Simulation summary

## BiNiO4 (bismuth nickel oxide) (I41md, no. 109), temperature: 300
HSE06 results
fractional four-phonon scattering rate Γ_4/Γ_tot of heat-carrying phonons at 300 K from the HSE06 Boltzmann transport equation (BTE): 7.1 %
mean free path above which phonons carry half of the heat at 300 K (Boltzmann transport, HSE06): 40.9 nm

## Pd6Ag2S (palladium silver sulfide) (Fm-3m, no. 225), temperature: 300
HSE06 results
fractional four-phonon scattering rate Γ_4/Γ_tot of heat-carrying phonons at 300 K from the HSE06 Boltzmann transport equation (BTE): 13.6 %
mean free path above which phonons carry half of the heat at 300 K (Boltzmann transport, HSE06): 5.6 nm